Computed values

[r2SCAN] NiAs-type CrSb: PDOS(E_F) of chromium 3d orbitals per eV per atom of Cr = 0.52, PDOS(E_F) of antimony 5s orbitals per eV per atom of Sb = 0.053, PDOS(E_F) of antimony 5p orbitals per eV per atom of Sb = 0.20
[r2SCAN] Y-Au-Ga compound Y2Au5Ga3 (space group No. 36): PDOS(E_F) of yttrium 4d orbitals per eV per atom of Y = 0.66, PDOS(E_F) of gold 5d orbitals per eV per atom of Au = 0.10, PDOS(E_F) of gallium 4s orbitals per eV per atom of Ga = 0.060, PDOS(E_F) of gallium 4p orbitals per eV per atom of Ga = 0.48
[r2SCAN] VMoCr2 (space group F-43m): PDOS(E_F) of vanadium 3d orbitals per eV per atom of V = 1.07, PDOS(E_F) of molybdenum 4d orbitals per eV per atom of Mo = 0.56, PDOS(E_F) of chromium 3d orbitals per eV per atom of Cr = 0.75
[r2SCAN] Ba-Pd-Ga-Sn compound Ba2Pd4GaSn3 (space group No. 115): PDOS(E_F) of barium 5d orbitals per eV per atom of Ba = 0.67, PDOS(E_F) of palladium 4d orbitals per eV per atom of Pd = 0.29, PDOS(E_F) of gallium 4s orbitals per eV per atom of Ga = 0.058, PDOS(E_F) of gallium 4p orbitals per eV per atom of Ga = 0.85, PDOS(E_F) of tin 5s orbitals per eV per atom of Sn = 0.056, PDOS(E_F) of tin 5p orbitals per eV per atom of Sn = 0.80
[r2SCAN] La3CuAl3 (space group C2/m): PDOS(E_F) of lanthanum 5d orbitals per eV per atom of La = 0.80, PDOS(E_F) of lanthanum 4f orbitals per eV per atom of La = 0.10, PDOS(E_F) of copper 3d orbitals per eV per atom of Cu = 0.11, PDOS(E_F) of aluminum 3p orbitals per eV per atom of Al = 0.44
[r2SCAN] Co-Rh-Pd compound CoRh6Pd (space group No. 12): PDOS(E_F) of cobalt 3d orbitals per eV per atom of Co = 1.16, PDOS(E_F) of rhodium 4d orbitals per eV per atom of Rh = 1.11, PDOS(E_F) of palladium 4d orbitals per eV per atom of Pd = 0.84
[r2SCAN] Ca-Mg-In compound Ca4Mg3In2 (space group No. 164): PDOS(E_F) of calcium 3d orbitals per eV per atom of Ca = 0.58, PDOS(E_F) of indium 5s orbitals per eV per atom of In = 0.027, PDOS(E_F) of indium 5p orbitals per eV per atom of In = 0.85
[r2SCAN] lanthanum iron aluminum boride (LaFe2Al2B) (space group No. 123): PDOS(E_F) of lanthanum 5d orbitals per eV per atom of La = 0.69, PDOS(E_F) of lanthanum 4f orbitals per eV per atom of La = 0.039, PDOS(E_F) of iron 3d orbitals per eV per atom of Fe = 0.46, PDOS(E_F) of aluminum 3p orbitals per eV per atom of Al = 0.17, PDOS(E_F) of boron 2p orbitals per eV per atom of B = 0.067